Computed values

Calculations on p-type carriers in CsSi(P₂O₇)F (space group P2₁, #4) with HSE06 + spin-orbit coupling (remark: The holes are so heavy that they may hop rather than move in bands, which the calculation assumes) yield a highest power factor over relaxation time (300 K) of 9.0 ×10¹⁰ W/(m K² s), a highest power factor over relaxation time (600 K) of 12 ×10¹⁰ W/(m K² s) and a highest power factor over relaxation time (900 K) of 12 ×10¹⁰ W/(m K² s). Calculations on La₄V₃SiO₁₆ (space group P-4m2, #115) with r2SCAN+U yield a volume of 15.1 Å³ per atom. With r2SCAN, we obtain for Rh₄InGa₃ (space group I4/mmm, #139) a colour CIELAB (L*) of 74, a colour CIELAB (a*) of 0.00, a colour CIELAB (b*) of -2 and a colour CIELAB (C*) of 2. Calculations on FeCo4Pd8 (space group C2/m) (at 8 GPa) with r2SCAN yield a magnetic moment of 1.07 μB per atom. With HSE06, we obtain for Si vacancy in Ca2ZrTiSi2O10 (space group P-1) (remark: further charges may be stable) a transition level above valence band (-2/-4) of 2.47 eV and a transition level below conduction band (-2/-4) of 2.54 eV. Calculations on P on Cr's site in K3MnCrO8 (space group R3m) (in equilibrium with the phases into which the crystal would decompose) with r2SCAN with HSE06 band edges (remark: further charges may be stable) yield a formation energy with Fermi level at valence band top (charge 0) of 0.69 eV. With WC, we obtain for an Y₂Pd₄Sn(10-11) slab (space group R-3m, #166) (11.6 Å film) (remark: doubtful: it includes the strain energy of another functional's geometry) a surface energy of 1.44 J/m². With r2SCAN, we obtain for AgTaO3 (space group P4/mbm) a gap slope with pressure of -24.1 meV/GPa, a calculated gap slope with log volume of 4.54 eV, a calculated least direct gap slope with log volume of 4.54 eV and a hydrostatic bulk modulus of 189 GPa.